DFT results

We ran r2SCAN+rVV10 on Cu2ZnSnTe3Se [Cm, No. 8] (at 300 K) and found that its cubic-to-harmonic force ratio in percent at classical thermal displacements is 22, its four-phonon percentage of the total scattering rate of heat-carrying phonons is 15 and its Wigner coherence term as a percentage of total κL is 1.

When AlVSbO6 [P4_2nm, No. 102] (at 300 K) is calculated with r2SCAN+U, the cubic-to-harmonic force ratio in percent at classical thermal displacements is 12, the four-phonon percentage of the total scattering rate of heat-carrying phonons is 2 and the Wigner coherence term as a percentage of total κL is 2.

When MnB4 [Pnnm] (at 600 K) is calculated with r²SCAN, the cubic-to-harmonic force ratio in percent at classical thermal displacements is 18, the four-phonon percentage of the total scattering rate of heat-carrying phonons is 9 and the Wigner coherence term as a percentage of total κL is 1.

We ran r2SCAN+rVV10 on BaSrTe2 [P4/mmm, No. 123] (at 300 K) and found that its cubic-to-harmonic force ratio in percent at classical thermal displacements is 20, its four-phonon percentage of the total scattering rate of heat-carrying phonons is 17 and its Wigner coherence term as a percentage of total κL is 1.

We ran r²SCAN on K5Pr4Si4O16F [I-4, No. 82] (at 300 K) and found that its cubic-to-harmonic force ratio in percent at classical thermal displacements is 15, its four-phonon percentage of the total scattering rate of heat-carrying phonons is 6 and its Wigner coherence term as a percentage of total κL is 18.

When SrLaCrO4 [I4mm, No. 107] (at 300 K) is calculated with r2SCAN+U, the cubic-to-harmonic force ratio in percent at classical thermal displacements is 13, the four-phonon percentage of the total scattering rate of heat-carrying phonons is 10 and the Wigner coherence term as a percentage of total κL is 6.

We ran r2SCAN+rVV10 on Al3AsSe3 [Cm, No. 8] (at 600 K) and found that its cubic-to-harmonic force ratio in percent at classical thermal displacements is 24, its four-phonon percentage of the total scattering rate of heat-carrying phonons is 21 and its Wigner coherence term as a percentage of total κL is 2.

When FeB4O7 [P2_1/m, No. 11] (at 600 K) is calculated with r2SCAN+U, the cubic-to-harmonic force ratio in percent at classical thermal displacements is 14, the four-phonon percentage of the total scattering rate of heat-carrying phonons is 10 and the Wigner coherence term as a percentage of total κL is 21.

When erbium tantalate [P2/c, No. 13] (at 600 K) is calculated with r²SCAN, the cubic-to-harmonic force ratio in percent at classical thermal displacements is 20, the four-phonon percentage of the total scattering rate of heat-carrying phonons is 10 and the Wigner coherence term as a percentage of total κL is 15.

We ran r²SCAN on sodium metaphosphate [P-1, No. 2] (at 300 K) and found that its cubic-to-harmonic force ratio in percent at classical thermal displacements is 14.

We ran r²SCAN on ZnAl2SiO6 [C2/c, No. 15] (at 600 K) and found that its cubic-to-harmonic force ratio in percent at classical thermal displacements is 20, its four-phonon percentage of the total scattering rate of heat-carrying phonons is 35 and its Wigner coherence term as a percentage of total κL is 26.

When SrMnIrO6 [P312, No. 149] (at 300 K) is calculated with r2SCAN+U, the cubic-to-harmonic force ratio in percent at classical thermal displacements is 15, the four-phonon percentage of the total scattering rate of heat-carrying phonons is 6 and the Wigner coherence term as a percentage of total κL is 2.

When vanadium dioxide [I4/m, No. 87] (at 600 K) is calculated with r2SCAN+U, the cubic-to-harmonic force ratio in percent at classical thermal displacements is 21, the four-phonon percentage of the total scattering rate of heat-carrying phonons is 11 and the Wigner coherence term as a percentage of total κL is 12.

We ran r²SCAN on Ce3AgGeS7 [P6_3, No. 173] (at 600 K) and found that its cubic-to-harmonic force ratio in percent at classical thermal displacements is 26, its four-phonon percentage of the total scattering rate of heat-carrying phonons is 13 and its Wigner coherence term as a percentage of total κL is 24.

We ran r²SCAN on Ca4PdO6 [R-3c, No. 167] (at 600 K) and found that its cubic-to-harmonic force ratio in percent at classical thermal displacements is 22, its four-phonon percentage of the total scattering rate of heat-carrying phonons is 16 and its Wigner coherence term as a percentage of total κL is 31.

We ran r²SCAN on cubic Cu3B7O13Br (at 300 K) and found that its cubic-to-harmonic force ratio in percent at classical thermal displacements is 10, its four-phonon percentage of the total scattering rate of heat-carrying phonons is 9 and its Wigner coherence term as a percentage of total κL is 42.

We ran r²SCAN on Zr3WN6 [Cmc21] (at 600 K) and found that its cubic-to-harmonic force ratio in percent at classical thermal displacements is 19, its four-phonon percentage of the total scattering rate of heat-carrying phonons is 7 and its Wigner coherence term as a percentage of total κL is 19.

We ran r²SCAN on spinel hafnium(IV) nitride (at 300 K) and found that its cubic-to-harmonic force ratio in percent at classical thermal displacements is 13, its four-phonon percentage of the total scattering rate of heat-carrying phonons is 6 and its Wigner coherence term as a percentage of total κL is 4.

We ran r2SCAN+rVV10 on K4CdAs2 [R-3m, No. 166] (at 300 K) and found that its cubic-to-harmonic force ratio in percent at classical thermal displacements is 27, its four-phonon percentage of the total scattering rate of heat-carrying phonons is 10 and its Wigner coherence term as a percentage of total κL is 9.

When alpha-nickel molybdate (at 600 K) is calculated with r2SCAN+U, the cubic-to-harmonic force ratio in percent at classical thermal displacements is 20, the four-phonon percentage of the total scattering rate of heat-carrying phonons is 14 and the Wigner coherence term as a percentage of total κL is 24.

When KSmTe2 [R-3m, No. 166] (at 300 K) is calculated with r2SCAN+rVV10, the cubic-to-harmonic force ratio in percent at classical thermal displacements is 23, the four-phonon percentage of the total scattering rate of heat-carrying phonons is 12 and the Wigner coherence term as a percentage of total κL is 3.

We ran r²SCAN on EuBi2O4Br [P4/mmm, No. 123] (at 300 K) and found that its cubic-to-harmonic force ratio in percent at classical thermal displacements is 15, its four-phonon percentage of the total scattering rate of heat-carrying phonons is 12 and its Wigner coherence term as a percentage of total κL is 3.

When AgMgZnF6 [C2/c, No. 15] (at 300 K) is calculated with r²SCAN, the cubic-to-harmonic force ratio in percent at classical thermal displacements is 23, the four-phonon percentage of the total scattering rate of heat-carrying phonons is 8 and the Wigner coherence term as a percentage of total κL is 15.

When ScAlIrO6 [P-31c, No. 163] (at 300 K) is calculated with r²SCAN, the cubic-to-harmonic force ratio in percent at classical thermal displacements is 14, the four-phonon percentage of the total scattering rate of heat-carrying phonons is 2 and the Wigner coherence term as a percentage of total κL is 2.